Within HSE06 hybrid DFT, Ge_Ga at the interface of Al(001) with As-terminated GaAs(001) (2D concentration of 1.56×10¹⁴ atoms per cm²) (remark: an idealized interface; the same calculation in r2SCAN failed its lab check on Si and Ge) is found to have an n-type Schottky barrier Φ<sub>Bn</sub> of 0.17 eV and a Schottky barrier height to p-type material, φ<sub>Bp</sub> of 1.18 eV.

magnesium selenide (MgSe) (P-43m, cubic) was studied in r2SCAN+rVV10, where its shear modulus equals 15 GPa and its Young's modulus of elasticity equals 38 GPa.

Within r2SCAN+rVV10, Pt<sub>3</sub>Sb<sub>5</sub>Ti (P2<sub>1</sub>, monoclinic) is found to have a formation enthalpy of -0.53 eV/atom.

La<sub>3</sub>O<sub>7</sub>Ta (P-1, triclinic) was studied in r2SCAN meta-GGA, where its strongest infrared line wavenumber equals 201 cm-1, its infrared intensity I<sub>IR</sub> of the strongest IR-active phonon equals 1862 km/mol, its sum of IR intensities equals 13249 km/mol and its highest LO frequency of the IR-active modes equals 670 cm-1.